Calculated properties

[r²SCAN] Ti₂WNi (space group P4/mmm, No. 123): shear modulus = 57.4 GPa, Young's modulus = 156 GPa, Poisson ratio = 0.36, density = 9.56 g/cm³, hydrostatic bulk modulus = 181 GPa, universal anisotropy index = 0.41
[r2SCAN+rVV10] ordered Rb₀.₂₅K₀.₇₅TlCl₂ (space group R-3m, No. 166): energy of formation = -1.73 eV/atom